We ran PET-OMat-S (machine-learned potential) on Ti<sub>3</sub>Rh<sub>6</sub>FeCo<sub>2</sub> (C2/m) (remark: not the ground state) and found that its cell volume V is 323.0 Å³ and its number of formula units Z is 2. When Gd<sub>3</sub>Pd<sub>2</sub> (Pbam) is calculated with r²SCAN, the cell volume V is 245.2 Å³ and the number of formula units Z is 2. We ran r²SCAN on BaMoSe<sub>4</sub> (I4<sub>1</sub>/a) and found that its cell volume V (24 atoms) is 779.5 Å³. We ran RPBE on NiGa2 (P-3m1) and found that its cell volume V (Z = 1) is 45.26 Å³ and its volume per atom is 15.09 Å³. When β-Mg<sub>2</sub>Si is calculated with r2SCAN+rVV10, the cell volume V (Z = 4) is 252.3 Å³. We ran r2SCAN+rVV10 on ZrGeO4 (I-4m2) and found that its cell volume V (12 atoms) is 148.9 Å³. We ran rev-vdW-DF2 on In2O (R-3m) (remark: doubtful: it relaxed to a cell whose proportions differ from the given one's by over 8%) and found that its cell volume V (hexagonal axes) is 365.9 Å³ and its number of atoms in the cell is 18. We ran r²SCAN on CsCuO (Cmcm) and found that its cell volume V (Z = 4) is 312.7 Å³ and its volume per atom is 26.06 Å³. When In<sub>2</sub>Al<sub>3</sub>P<sub>5</sub> (I-4m2) is calculated with PBE0, the cell volume V is 448.2 Å³ and the number of formula units Z is 2. When InPd<sub>6</sub>Au (P4/mmm) is calculated with GGA-PBEsol, the cell volume V is 122.9 Å³, the number of atoms in the cell is 8 and the volume per atom is 15.36 Å³. When SrBiO<sub>2</sub>Br (Cmcm) is calculated with r2SCAN+rVV10, the cell volume V is 413.8 Å³, the number of formula units Z is 4 and the volume per atom is 20.69 Å³. When Zn<sub>2</sub>Sn<sub>2</sub>As<sub>3</sub>N (C2) is calculated with r2SCAN+rVV10, the cell volume V is 342.6 Å³ and the number of formula units Z is 2. We ran r2SCAN+rVV10 on BaSn2Sb2 (Pnma) and found that its cell volume V is 677.2 Å³ and its number of atoms in the cell is 20. We ran r2SCAN+U on Pb<sub>2</sub>CrOsO<sub>6</sub> (P4/mmm) and found that its cell volume V is 121.6 Å³ and its number of formula units Z is 1. When Y<sub>2</sub>PtCuAl<sub>4</sub> (Amm2) is calculated with r²SCAN, the cell volume V is 296.2 Å³ and the number of atoms in the cell is 16. When Ta<sub>5</sub>N<sub>6</sub> (P6<sub>3</sub>/mcm) is calculated with GGA-PBEsol, the cell volume V (Z = 2) is 239.1 Å³.